Calculated properties

Ti2Co3Si (space group P63/mmc) by DFT-r2SCAN => unit cell volume (Z = 2) 144.6 Å³
SnSiO4 (space group Pmn2_1) by PET-MAD-S 1.6 (machine-learned potential) => unit cell volume (12 atoms) 118.6 Å³
NbVN2 (space group Imm2) by SevenNet-l3i5 (machine-learned potential) => unit cell volume (Z = 2) 80.15 Å³
LuNiC2 (space group Amm2) by revPBE => unit cell volume (Z = 2) 94.80 Å³
HgTa2O6 (space group P4_2/mnm) by DFT-r2SCAN => unit cell volume 230.8 Å³, number of formula units Z 2
ZrV4Se10 (space group P-3m1) by r2SCAN+rVV10 => unit cell volume 319.9 Å³, number of formula units Z 1, volume per atom 21.32 Å³
SrPt5 (space group P6/mmm) by DFT-r2SCAN => unit cell volume (6 atoms) 112.1 Å³
Zn5Hg3Se4Te4 (space group Cm) by Stillinger-Weber (force field) => unit cell volume (32 atoms) 875.9 Å³
BaPtAuGe2 (space group I-4m2) by PET-OMAD-S (machine-learned potential) => unit cell volume (10 atoms) 215.1 Å³
CsCl-type thallous bromide (space group Pm-3m) by r2SCAN+rVV10 => unit cell volume 61.46 Å³, number of formula units Z 1
Ni2In (space group Pnma) by DFT-PBEsol => unit cell volume (12 atoms) 159.4 Å³
BaSrZr2S6 (space group P-6m2) by MACE-MPA-0 (machine-learned potential) => unit cell volume 258.8 Å³, number of formula units Z 1, volume per atom 25.88 Å³
Mg2SnSiN4 (space group I-42m) by DFT-r2SCAN => unit cell volume (16 atoms) 192.9 Å³
SnSTe (space group P63mc) by rVV10 => unit cell volume (6 atoms) 166.5 Å³
Cd2SeTe (space group P3m1) by bond-order (force field) => unit cell volume 122.7 Å³, number of formula units Z 1
Hg2SCN (space group C2/m) by r2SCAN+D4 => unit cell volume 434.6 Å³, number of atoms in the cell 20
HfTiAu2 (space group P4mm) by DFT-HSE06 => unit cell volume 72.25 Å³, number of formula units Z 1, volume per atom 18.06 Å³
InGaSb2 (space group P3m1) by DFT-r2SCAN => unit cell volume 255.1 Å³, number of formula units Z 2, volume per atom 31.89 Å³
LiScAlBiO6 (space group R3) by WC => unit cell volume (hexagonal axes, 30 atoms) 334.4 Å³
β-cuprous iodide (space group P-3m1) by r2SCAN+D3(BJ) => unit cell volume 104.6 Å³, number of formula units Z 2
PdSn2 (space group Fm-3m) by DFT (LDA) => unit cell volume (12 atoms) 260.3 Å³
Tl2PtBr5F (space group I4mm) by DFT-PBEsol => unit cell volume 499.7 Å³, number of atoms in the cell 18
Sc2Zn5Cd (space group Amm2) by DFT-PBEsol => unit cell volume 266.7 Å³, number of formula units Z 2
Ir2SeSF2 (space group Pm) by r2SCAN+D3(BJ) => unit cell volume 99.06 Å³, number of atoms in the cell 6